Compound  Method  Remark  Result
osmium/cadmium selenide (0001) interface  r2SCAN with HSE06 band edges  this method failed a lab check: a barrier's change between two contacts on one III–V crystal; this method failed a lab check: a barrier's change between two nitrides or other such compounds on Si or Ge  electron barrier -0.29 eV; hole barrier 1.71 eV
zirconium(10-11) on strontium indate (100)  r2SCAN+rVV10 with HSE06 band edges  this method failed a lab check: a barrier's change between two metals on one substrate  electron barrier -0.35 eV; hole barrier 3.84 eV
P63/mmc Cr2AlC(0001) on I-42m Cu2CdSiTe4(110)  r2SCAN+rVV10 with HSE06 band edges  this method failed a lab check: a barrier's change between two metals on one substrate  electron barrier 0.52 eV; hole barrier 0.62 eV
potassium bromide (001) (rock salt type)/aluminum(111) interface  r2SCAN+rVV10 with HSE06 band edges  -  electron barrier 2.33 eV
SnO2-ended barium stannate (001) (cubic perovskite type)/palladium(111) interface  r2SCAN+rVV10 with HSE06 band edges  -  electron barrier 0.574 eV
palladium monogermanide/aluminum nitride (10-10) interface  r2SCAN with HSE06 band edges  this method failed its lab check  electron barrier 3.05 eV; hole barrier 2.56 eV
lanthanum monoselenide/germanium(100) interface  r2SCAN with HSE06 band edges  this method failed its lab check  electron barrier 0.77 eV; hole barrier -0.12 eV
Co2AlSi2(01-11) on magnesium oxide (100)  r2SCAN+rVV10 with HSE06 band edges  this method failed a lab check: a barrier's change between two metals on one substrate  electron barrier 2.74 eV; hole barrier 3.95 eV
iridium oxide (100) on yttrium chromite (001)  r2SCAN+rVV10 with HSE06 band edges  this method failed a lab check: a barrier's change between two metals on one substrate  electron barrier 2.45 eV; hole barrier 1.98 eV
scandium oxide (110) (bixbyite type)/tantalum(110) interface  r2SCAN+rVV10 with HSE06 band edges  -  electron barrier 1.53 eV
lithium oxide (111) (antifluorite type)/antimony(0001) interface  r2SCAN+rVV10 with HSE06 band edges  -  electron barrier 5.38 eV
titanium disulfide contact to 1L-MoS2  r2SCAN+rVV10 with HSE06 band edges  this method failed a lab check: a barrier's change between two contacts, against spectra  electron barrier 1.59 eV; hole barrier 0.487 eV